Computed values

amorphous Sb22Ge20Se31Te27 was studied in r2SCAN+rVV10 (remark: a learned potential made the glass), where its density equals 5.30 g/cm³.
BaO$_{2}$(001)/ZnSiAs$_{2}$(110), coincidence cell 2 was studied in r2SCAN+rVV10 with HSE06 band edges, where its valence offset (film less substrate) equals -0.834 eV and its conduction offset (film less substrate) equals 1.33 eV.
Ta$_{2}$Ca$_{3}$O$_{8}$ [I4$_{1}$/a] was studied in r²SCAN, where its bulk over shear modulus equals 2.10, its longitudinal sound speed equals 5.99 km/s, its transverse sound speed equals 3.23 km/s, its mean sound speed equals 3.61 km/s, its Debye temperature equals 455 K and its minimum lattice thermal conductivity equals 1.2 W/(m K).
Within mBEEF, CsK4CuO2Se [P4/mmm] (+1.5% uniaxial strain along [001]) is found to have a volume of 30 Å³ per atom.